At the r2SCAN and r2SCAN+rVV10 level, AgCd2GaTe4 [I-42m] shows an ordinary refractive index of 2.918 and a n_c of 2.913.
According to r²SCAN, rhombohedral MgRh₂SnO₆ [R3] has an ordinary refractive index of 2.754 and a n_c of 2.843.
According to r²SCAN, orthorhombic BaTeS₂ [Imm2] has an index of refraction for a-polarized light of 2.273, a refractive index for light polarized along the b axis of 2.572 and a n_c of 2.324.
At the r²SCAN level, orthorhombic Ba₅(BO₃)₃Cl [C222₁] shows an index of refraction for a-polarized light of 1.773, a refractive index for light polarized along the b axis of 1.758 and a n_c of 1.746.
According to r²SCAN, rhombohedral YInTeS [R3m] has an ordinary refractive index of 2.977 and a n_c of 3.197.
According to r²SCAN, monoclinic CaNb₂F₁₂ [C2] has a n for E ∥ (θ = 21° from z, φ = 0° from x) of 1.500, a refractive index for light polarized along the b axis of 1.506 and a n for E ∥ (θ = 69° from z, φ = 180° from x) of 1.507.
According to r2SCAN and r2SCAN+rVV10, monoclinic In₃AsS₃ [Cm] has a n for E ∥ (θ = 23° from z, φ = 0° from x) of 2.503, a n for E ∥ (θ = 67° from z, φ = 180° from x) of 2.576 and a refractive index for light polarized along the b axis of 2.650.
According to r²SCAN, γ-SeO2 [Pmc21] has an index of refraction for a-polarized light of 2.165, a refractive index for light polarized along the b axis of 1.975 and a n_c of 1.830. In the lab, SeO2 (P42/mbc) shows a refractive index of 1.76 (at 589 nm, in the basal plane) and a refractive index of 1.76 (at 589 nm).